Simulation summary

When AuAsS in Pca21, No. 29 is calculated with r2SCAN + SOC (remark: The undoped crystal's own electrons and holes change the coefficient by 10 μV/K or more up to 10¹⁸ per cm³ at 600 K and up to 10¹⁹ at 900 K, and the second set's often at heavier doping and lower temperature too. Those values hang on the gap, and on giving electrons and holes the same relaxation time. r2SCAN usually makes a gap too narrow. HSE06 gives these bands a gap of 0.84 eV), the undoped Seebeck coefficient (c, 300 K) is -369 μV/K, the undoped Seebeck coefficient (c, 600 K) is -204 μV/K and the undoped Seebeck coefficient (c, 900 K) is -133 μV/K.

We ran DFT-PBEsol on rutile-type IrO2 (-3.6% biaxial strain in the (110) plane) and found that its density of states within about 0.2 eV of the Fermi level is 0.441 states/eV per atom, its Drude plasma energy (mean over directions) is 3.984 eV, its resistivity times mean free path, ρλ (mean over directions) is 11.95 10⁻¹⁶ Ω m², its energy relative to the unstrained cell is 69.98 meV/atom and its mean in-plane stress, positive in tension is -31.69 GPa.

When ZnLa2SiO6 in R-3 is calculated with DFT-r2SCAN, the volume is 11 Å³ per atom.

We ran DFT-r2SCAN on Ba3GeO5 in R3m, No. 160 and found that its nearest neighbours (Ge–O) is 1.76 Å and its nearest neighbours (Ba–O) is 2.67 Å.

When a dilute Al solute in WTe2 in Pmn21 is calculated with r2SCAN+rVV10 (remark: it replaces W), the heat of solution at saturation is 1.73 eV and the change of volume is 8.9 Å³ per solute atom.

When MgZrAu4 in C2/m, No. 12 is calculated with DFT-r2SCAN, the unscreened plasma energy of free electrons is 4.40 eV, the least unscreened plasma energy over polarisations is 3.58 eV, the lowest plasmon is 10.70 eV, the sunlight absorbed by an opaque piece is 48 %, the daylight through a 10 nm film is 25 % and the width of hyperbolic range is 0.00 eV.

When Cu2Ag2Zn3 in C2/m, No. 12 is calculated with DFT-r2SCAN, the bulk modulus is 118 GPa.

When Sc2CS in P63/mmc, No. 194 is calculated with DFT-r2SCAN, the field gradient Vzz (S) is 1.98 ×10²¹ V/m², the field gradient's asymmetry (S) is 0.00, the quadrupole coupling size (S) is 3.33 MHz and the highest NQR line (S) is 1.67 MHz.

We ran r2SCAN+rVV10 on MgHg2ZnSe4 in I-42m, No. 121 and found that its bulk modulus is 56 GPa.

We ran DFT-r2SCAN on FeIr4ZnGa2 in P4/mmm, No. 123 and found that its sizes of spin moments (with spin-orbit coupling, Fe) is 3.41 μB, its sizes of spin moments (with spin-orbit coupling, Ir) is 0.26 μB and its net spin moment (with spin-orbit coupling) is 4.42 μB per formula unit.

We ran DFT-r2SCAN on Ca2LaTaO6 in R-3, No. 148 and found that its computed band gap is 4.3 eV.

We ran DFT-r2SCAN on Ti4NbC3N2 in R3m, No. 160 and found that its density is 5.72 g/cm³, its energy above competing phases is 24 meV/atom, its cohesive energy is 7.06 eV/atom and its states at Fermi level is 0.34 per eV per atom.